Computed values

With HSE03, we obtain for NiAgCu3 in R3m (remark: another spin order may be lower) a net moment of 1.02 μB/formula unit.
Calculations on NaMgSb in P4/nmm with rev-vdW-DF2 yield a net moment of 0.00 μB/formula unit.
With r²SCAN, we obtain for Na3CoC3O3 in P-62m a net moment of 0.00 μB/formula unit.
Calculations on Ti4SiSb2 in I4/mcm with GGA-PBE yield a net moment of 0.00 μB/formula unit.
Calculations on K2TiAs2 in Ibam with r2SCAN+rVV10 yield a net moment of 0.00 μB/formula unit.
Calculations on CdCuO2 in R3m with GGA-PBEsol yield a net moment of 0.48 μB/formula unit.
With r2SCAN+rVV10, we obtain for ZnHfO3 in R-3c a net moment of 0.00 μB/formula unit.
Calculations on TiBiSe2 in P-6m2 with LDA yield a net moment of 0.00 μB/formula unit.
Calculations on Li2H4TeO6 in C2/m with optB88-vdW yield a net moment of 0.00 μB/formula unit.
Calculations on Ag2CuF4 in I4/mmm with r2SCAN+U yield a net moment of 0.00 μB/formula unit.
With LDA, we obtain for Fe3PbGe2 in P-6m2 (remark: another spin order may be lower) a net moment of 5.83 μB/formula unit.
Calculations on Ba2FeN2 in C2/m with r²SCAN yield a net moment of 0.00 μB/formula unit.
With r²SCAN, we obtain for Ba3Lu4O9 in R3 a net moment of 0.00 μB/formula unit.
Calculations on InTi4Se8 in R-3m with r2SCAN+rVV10 yield a net moment of 0.00 μB/formula unit.
With r2SCAN+rVV10, we obtain for Hg2GeSe in P-3m1 a net moment of 0.00 μB/formula unit.
Calculations on NaLiMg3Sn2 in Ima2 with r²SCAN yield a net moment of 0.00 μB/formula unit.
Calculations on Sr2CdBr6 in P2_1/c with r2SCAN+rVV10 yield a net moment of 0.00 μB/formula unit.
With r²SCAN, we obtain for CoO in P42/mmc (remark: doubtful) a net moment of 0.30 μB/formula unit.
With GGA-PBEsol, we obtain for Fe4IrMnSi2 in P-4m2 a net moment of 8.27 μB/formula unit.
With LDA, we obtain for LiRu3S6 in P-3m1 a net moment of 0.00 μB/formula unit.
With r2SCAN+rVV10, we obtain for As2S3 (arsenic(III) sulfide) in Cmc2_1 a net moment of 0.00 μB/formula unit.
With r2SCAN0, we obtain for C16 Zr2Ni in I4/mcm a net moment of 0.10 μB/formula unit.
With GGA-PBEsol, we obtain for KAgVF6 in F-43m (remark: another spin order may be lower) a net moment of 1.00 μB/formula unit.
With r²SCAN, we obtain for AgMg2ScTe4 in I-42m a net moment of 0.00 μB/formula unit.
Calculations on CuGeTeO6 in C2 with r²SCAN yield a net moment of 0.00 μB/formula unit.
Calculations on VTeCl6 in P-31m with r2SCAN+U yield a net moment of 0.00 μB/formula unit.
With r²SCAN, we obtain for KTaO2 in P63/mmc a net moment of 0.00 μB/formula unit.
With PBE+D3, we obtain for CrF2 (chromium difluoride) in P2_1/c (remark: D3 may have made this false; in its own antiferromagnetic order) a net moment of 0.00 μB/formula unit.
Calculations on LiCaLaWO6 in Pc with PBE0 yield a net moment of 0.00 μB/formula unit.
With HSE06+D3(BJ), we obtain for VSb3Te8 in R-3m (remark: another spin order may be lower) a net moment of 1.19 μB/formula unit.
Calculations on BaMnCl4 in Cmc21 with r2SCAN+U+rVV10 yield a net moment of 0.00 μB/formula unit.
With r2SCAN+rVV10, we obtain for NaHgI in Cmcm a net moment of 0.00 μB/formula unit.